Calculated properties

Ta2AuNiCu2In2 [P-4m2] | PBEsol | elastic stiffness coefficient c33 191.1 GPa | elastic stiffness coefficient c44 77.25 GPa | VRH Poisson's ratio 0.388 | polycrystalline longitudinal sound velocity 4.189 km/s | vt (polycrystal) 1.794 km/s | Debye temperature derived from elastic moduli 241.3 K
hafnium tin carbide MAX phase | HSE06+D3 | elastic stiffness coefficient c33 285 GPa | elastic stiffness coefficient c44 123 GPa | elastic stiffness coefficient c66 111 GPa